Calculated properties

## Ni3Fe3Se5S3 (Cm)
DFT (r2SCAN) results
unit cell volume: 508.2 Å³
number of formula units Z: 2

## cubic YNiSb (F-43m, #216)
DFT (PBEsol) results
unit cell volume: 246.5 Å³
number of atoms in the cell: 12

## rhombohedral InGaCuO4 (R3m, #160)
DFT (PBEsol) results
unit cell volume (hexagonal axes, Z = 3): 243.2 Å³

## NiSnIn (Imma)
DFT (r2SCAN) results
unit cell volume: 237.6 Å³
number of formula units Z: 4

## trigonal Na3Cl2Br (P-3m1, #164)
hybrid DFT (HSE06) results
unit cell volume (Z = 1): 143.3 Å³

## SrAuZn3 (I4mm)
hybrid DFT (HSE06) results
unit cell volume: 213.7 Å³
number of atoms in the cell: 10

## tetragonal NaRuRhP2 (I-4m2, #119)
r²SCAN+rVV10 results
unit cell volume (10 atoms): 153.6 Å³

## Ag5Al (P-62m)
DFT (PBEsol) results
unit cell volume (6 atoms): 97.98 Å³